First-principles data

According to GGA-PBEsol, a neutral Ba-on-Sr antisite (Ba_Sr) in CaSr2Ba3 in Cmmm (relative to the pure elements, supercell of 24 atoms) has a ΔE_f of -0.01 eV.
According to r²SCAN+rVV10, LaCuO3(10-14) on CaTiO3(001) (remark: this method failed a lab check: work of separation) has a W_sep of 2.47 J m⁻².
At the r²SCAN level, ZnFe4W in F-43m shows a W 5d orbital occupancy per atom of 5.2, a DOS-weighted average of E − E_F over occupied W 5d states of -2.99 eV, a Fe 3d orbital occupancy per atom of 6.8, a DOS-weighted average of E − E_F over occupied Fe 3d states of -2.69 eV, a Zn 3d orbital occupancy per atom of 9.9 and a DOS-weighted average of E − E_F over occupied Zn 3d states of -7.46 eV.
At the r²SCAN level, Y3SiS2 in Immm shows a ⟨ε_2^inter⟩ (800–2500 nm) of 4.2.
According to r²SCAN+U, Co2P5O16 in P2/c has an on-site magnetic moment m_Co of 0.14 μB.
At the HSE level, Pt10RhIr in C2/m shows a V/N of 14.9 Å³/atom.
At the r²SCAN level, GaPtZrSc in Amm2 shows a Sc 3d orbital occupancy per atom of 1.7, a DOS-weighted average of E − E_F over occupied Sc 3d states of -2.23 eV, a Zr 4d orbital occupancy per atom of 3.0, a DOS-weighted average of E − E_F over occupied Zr 4d states of -2.08 eV, a Pt 5d orbital occupancy per atom of 8.9 and a DOS-weighted average of E − E_F over occupied Pt 5d states of -3.85 eV.
According to GGA-PBEsol, CuCaCl4 in I4/mcm has a formation enthalpy of -1.44 eV atom⁻¹.
According to HSE, Tl2Ca(CO3)2 in R-3m has a calculated VBM–CBM gap of 4.93 eV.
According to HSE, AgBaAs in P6_3/mmc has a calculated VBM–CBM gap of 0.69 eV.
At the r²SCAN level, Sc6C2SeS3 in C2/m shows an interband contribution to ε_2 at 0.5 eV of 13, an interband contribution to ε_2 at 0.75 eV of 9.0, an interband contribution to ε_2 at 1 eV of 11, an interband contribution to ε_2 at 1.25 eV of 5.0, an interband contribution to ε_2 at 1.5 eV of 3.1 and an interband contribution to ε_2 at 2 eV of 3.0.
At the r²SCAN+SOC level, CuCo5Ti6 in Immm shows a m_orb(Cu) for M ∥ a of 0.005 μB and a local orbital moment on Cu for spin quantisation along the c axis of 0.005 μB.
According to r²SCAN, weberite-type TaLa3O7 in Cmcm (-3% uniaxial strain parallel to [010]) has an E(ε) − E(0) of 6.322 meV/atom and a uniaxial stress σ (positive in tension) of -4.575 GPa.
According to r²SCAN, Al2Tc2LaB in P4/mmm has a saturation magnetization of 0.025 T and a spin polarization at the Fermi level of -2 %.
At the HSE06+D3(BJ) level, In2Sb2Te3SSe2 in Pm shows a V/N of 29.0 Å³/atom.
At the r²SCAN+DMFT at 600 K with a fixed double counting, paramagnetic level, Ti8C3N4 in C2/m shows a paramagnetic DMFT band gap of 0.0 eV, a DMFT mass enhancement 1/Z of 1.13, a highest DMFT-calculated instantaneous local moment along the quantization axis of 1.49 μB and a largest PM-state long-lived site magnetic moment along one axis calculated with DMFT of 0.03 μB.